First-principles data

| Crystal | Symmetry | Method | Remark | Result |
|---|---|---|---|---|
| Co₅₉Ta₁₁B₃₀ metallic glass (at.%) | - | r2SCAN meta-GGA | a learned potential made the glass | vibrational entropy at 300 K 2.84 k_B per atom; zero-point vibrational energy 54.3 meV per atom |
| Sr3MnN3 | Cmcm | r2SCAN meta-GGA | - | isochoric molar heat capacity at 50 K 35.0 J/(mol K); isochoric molar heat capacity at 100 K 81.9 J/(mol K); isochoric molar heat capacity at 200 K 127.4 J/(mol K); isochoric molar heat capacity at 298 K 147.0 J/(mol K); isochoric molar heat capacity at 600 K 165.9 J/(mol K); isochoric molar heat capacity at 1000 K 171.5 J/(mol K) |
| η-Mo₃Mn₃C | - | r2SCAN meta-GGA | - | energy above the hull (EAH) 11 meV per atom; cohesive energy of the solid 4.93 eV atom⁻¹; density of states at the Fermi energy 0.52 per eV per atom; unenhanced Sommerfeld coefficient γ 8.61 mJ/(mol K²); mass density 8.52 g/cm^3 |
| Bi1 Hf1 O6 Sn1 | P4₂nm | r2SCAN meta-GGA | - | energy above the hull (EAH) 104 meV per atom; cohesive energy of the solid 5.38 eV atom⁻¹; density of states at the Fermi energy 0.20 per eV per atom; unenhanced Sommerfeld coefficient γ 4.32 mJ/(mol K²); mass density 8.35 g/cm^3; formation energy E_f calculated with spin–orbit coupling (SOC) -2.103 eV atom⁻¹ |